[r2SCAN with HSE06 band edges] MgSiP2 [Pna21, No. 33], Si-on-Mg antisite defect (Si_Mg) (remark: further charges may be stable): 0–0 transition energy for hole capture starting from charge state +1 = 1.30 eV, reorganization energy for hole capture by the q = +1 defect = 0.29 eV, mean phonon energy ħω for hole capture at q = +1 = 35 meV, lower-bound estimate of the Huang–Rhys parameter S for hole trapping in charge state +1 = 8.4, classical activation barrier to radiationless hole capture at a centre of charge +1 = 0.86 eV, luminescence peak if a centre of charge +1 captures a hole radiatively = 1.00 eV
[r2SCAN shifted to the HSE06 gap+SOC] Ga2PbI6 [R3, No. 146]: calculated absorption onset relative to the band gap = 0.08 eV, direct absorption edge (α = 10 μm⁻¹) = 2.76 eV, linear absorption coefficient (direct transitions, 589 nm) = 0.00 per μm, photovoltaic efficiency limit of a 0.5 μm film from direct optical transitions = 11.8 %
[r2SCAN+U] Ce2O3 [P-3m1, No. 164], T = 300 K: κ_L along a = 3.9 W/(m K), κ_L,b = 3.9 W/(m K), phonon thermal conductivity parallel to c = 3.8 W/(m K)
[HSE06+SOC] junction between Ge0.90625Sn0.09375 and Si, pseudomorphic on Si0.5Ge0.5(110): CBM of Si relative to Ge0.90625Sn0.09375 = -0.185 eV, VBM of Ge0.90625Sn0.09375 relative to Si = 1.02 eV, calculated bandgap of Ge0.90625Sn0.09375 = 0.135 eV, calculated bandgap of Si = 0.975 eV
[r2SCAN+U] CrAg3F7 [Cm, No. 8]: average Bader volume per Ag atom = 17.5 Å3, average Bader volume per Cr atom = 7.4 Å3, average Bader volume per F atom = 12.7 Å3
[r2SCAN+rVV10 with HSE06 band edges] AlGa2Sb3 [I-4m2, No. 119], C on the Sb site (C_Sb), 4f site at (0, 0.5, 0.58), at the chemical potential limit giving the lowest defect formation energy: formation energy ΔE_f with the Fermi level at the center of the bandgap = 2.09 eV
[CHGNet 0.3.0 (machine-learned potential)] CaCoNi3O8 [R-3m]: lowest optical-branch frequency at the BZ center (negative for an imaginary mode) = 64.93 cm⁻¹
[r2SCAN+rVV10] amorphous Zr90Hf10 oxide (remark: a learned potential made the glass): harmonic specific heat at 500 K = 0.508 J/g·K, harmonic specific heat at 600 K = 0.524 J/g·K
[GGA-PBEsol] AuScTe2 [R-3m, No. 166] (remark: without LO-TO splitting): highest Γ-point phonon frequency = 250 cm⁻¹
[r²SCAN] Ti2Ru3Ge [Cmmm]: worst-axis resistivity scaling figure of merit ρ_0 × λ = 110 ×10⁻¹⁶ Ω m²
[r2SCAN+rVV10 shifted to the HSE06 gap] PbSr3Te4 [Pmmm, No. 47]: n_∞ = 2.74, high-frequency relative permittivity = 7.51, refractive index at a wavelength of 589 nm = 3.37, birefringence Δn at long wavelengths = 0.219, Δn(589 nm) = 1.068, direct absorption edge (α = 1 μm⁻¹) = 2.18 eV
[r²SCAN] B2O3 [P-6, No. 174]: formation enthalpy = -2.5 eV/atom; vs experiment: B2O3 (α (hexagonal), P3121): formation enthalpy -1272.8 kJ/mol (single crystal)